{"compound": "Hg4CdSe5", "space_group": "I-4m2", "method": "GGA-PBEsol", "weighted surface energy γ̄ (Wulff shape) [J/m^2]": 0.22, "flatness of the Wulff polyhedron": 1.308, "elongation of the Wulff shape": 1, "ECS sphericity": 0.91, "energy of formation for a particle 5 nanometres in size [eV atom⁻¹]": -0.225}
{"compound": "GeN2TeZr6", "space_group": "Pmmn", "system": "face: (0 0 1)", "method": "r²SCAN", "weighted surface energy γ̄ (Wulff shape) [J/m^2]": 1.38, "largest {hkl} Wulff area fraction [%]": 30, "flatness of the Wulff polyhedron": 1.53, "elongation of the Wulff shape": 1.26, "ECS sphericity": 0.89, "energy of formation for a particle 5 nanometres in size [eV atom⁻¹]": -1.053}
{"compound": "HfNbSSbSi2", "space_group": "P4/nmm", "method": "r²SCAN", "weighted surface energy γ̄ (Wulff shape) [J/m^2]": 0.96, "largest {hkl} Wulff area fraction [%]": 53, "flatness of the Wulff polyhedron": 2.56, "elongation of the Wulff shape": 1, "ECS sphericity": 0.80, "energy of formation for a particle 5 nanometres in size [eV atom⁻¹]": -0.682}
{"compound": "Ca2GeZn3", "space_group": "P-6m2", "method": "r2SCAN+rVV10", "weighted surface energy γ̄ (Wulff shape) [J/m^2]": 0.823, "largest {hkl} Wulff area fraction [%]": 93, "flatness of the Wulff polyhedron": 1.26, "elongation of the Wulff shape": 1, "ECS sphericity": 0.89, "energy of formation for a particle 5 nanometres in size [eV atom⁻¹]": -0.273}